r2SCAN predicts that Rb2Nb3Tc3Te6 (Pm) has a cell volume of 405.9 Å³ and a number of formula units Z of 1.

GFN1-xTB (tight binding) predicts that WMoS2Se2 (P-6m2) (remark: doubtful: it relaxed to a cell whose proportions differ from the given one's by over 8%) has a cell volume of 109.0 Å³ and a number of atoms in the cell of 6.

SevenNet-0 (machine-learned potential) predicts that HfTaN2 (#5) has a cell volume (32 atoms) of 361.4 Å³.

PBEsol gives MgGeAs2 (#33) a cell volume of 395.6 Å³ and a number of formula units Z of 4.

PBE predicts that KYS2 (#166) has a cell volume (hexagonal axes) of 315.0 Å³, a number of atoms in the cell of 12 and a volume per atom of 26.25 Å³.

LDA predicts that ZrPdSi (#189) has a cell volume of 142.6 Å³ and a number of atoms in the cell of 9.

PET-OMat-S (machine-learned potential) predicts that LaIrGa2 (Cmcm) has a cell volume of 339.7 Å³ and a number of formula units Z of 4.

r2SCAN gives Cs2SeO4 (#69) a cell volume of 486.2 Å³ and a number of formula units Z of 4.

PW91 gives NbSi3C4 (#156) a cell volume (Z = 2) of 182.5 Å³.

r2SCAN gives Rb2CoMnS4 (C2) a cell volume of 425.9 Å³ and a number of atoms in the cell of 16.

PET-OMAD-S (machine-learned potential) gives LaAuGa6 (#123) a cell volume (8 atoms) of 155.0 Å³.

r2SCAN+rVV10 predicts that Mg2Pd3CuBi3 (#156) has a cell volume (9 atoms) of 190.2 Å³ and a volume per atom of 21.13 Å³.

r2SCAN predicts that DyNiGe2 (#71) has a cell volume (Z = 8) of 555.5 Å³.

SevenNet-0 (machine-learned potential) predicts that Ga2O3 (#60) has a cell volume (20 atoms) of 196.0 Å³.

LDA gives TaWMoP3 (#156) a cell volume of 86.74 Å³, a number of atoms in the cell of 6 and a volume per atom of 14.46 Å³.

r2SCAN+rVV10 predicts that Ag2MgSnSe4 (#82) has a cell volume (16 atoms) of 431.4 Å³.

LDA predicts that SnSiSe4 (P-3m1) has a cell volume of 508.1 Å³, a number of atoms in the cell of 12 and a volume per atom of 42.34 Å³.

PBEsol gives ZrHfO4 (#115) a cell volume of 65.66 Å³, a number of formula units Z of 1 and a volume per atom of 10.94 Å³.

HSE06 predicts that Hf5ZrAlAs2 (#38) has a cell volume of 353.9 Å³, a number of formula units Z of 2 and a volume per atom of 19.66 Å³.

PBE gives Mn2AlB2 MAB phase (#65) a cell volume (Z = 2) of 90.63 Å³ and a volume per atom of 9.063 Å³.

r2SCAN predicts that CSi11 (#146) has a cell volume (hexagonal axes) of 652.2 Å³, a number of formula units Z of 3 and a volume per atom of 18.12 Å³.

r2SCAN+D3(BJ) predicts that CaCd3F4Cl4 (Pm) has a cell volume (12 atoms) of 230.6 Å³.

vdW-DF3-opt2 predicts that portlandite Ca(OH)2 has a cell volume of 53.00 Å³ and a number of formula units Z of 1.

r2SCAN+rVV10 predicts that Cu2HgSnTe2S2 (C2) has a cell volume (16 atoms) of 401.4 Å³ and a volume per atom of 25.09 Å³.

r2SCAN+rVV10 gives Ag5TlSe (#129) a cell volume (Z = 2) of 283.2 Å³.

LDA predicts that CoPt (Pm-3m) has a cell volume of 25.50 Å³, a number of atoms in the cell of 2 and a volume per atom of 12.75 Å³.

r2SCAN predicts that USbTe (#129) has a cell volume of 175.5 Å³, a number of atoms in the cell of 6 and a volume per atom of 29.25 Å³.

r2SCAN+SOC gives Sc2Zr2CoNiZn2 (I4mm) a cell volume of 273.2 Å³, a number of formula units Z of 2 and a volume per atom of 17.07 Å³.

r2SCAN+rVV10 predicts that Cs2AsCl5 (#107) has a cell volume (Z = 2) of 531.8 Å³.

r2SCAN+rVV10 predicts that ThCuPO (P4/nmm) has a cell volume (Z = 2) of 124.6 Å³.

PBEsol predicts that cubic BAs (F-43m) has a cell volume (8 atoms) of 109.2 Å³ and a volume per atom of 13.65 Å³.

r2SCAN gives SnCO4 (C2/m) a cell volume (24 atoms) of 315.9 Å³.